formula	space group	functional	result
rhombohedral Sr₃MgPdO₆	No. 167	r2SCAN meta-GGA	elastic constant C11 210 GPa; elastic constant C12 77.7 GPa; elastic constant C13 58.9 GPa; elastic constant C33 255 GPa; elastic constant C44 61.2 GPa; elastic constant C14 6.7 GPa
orthorhombic CrCl₂	No. 58	r2SCAN+U	average net Bader charge per Cr atom 1.38 e; average net Bader charge per Cl atom -0.69 e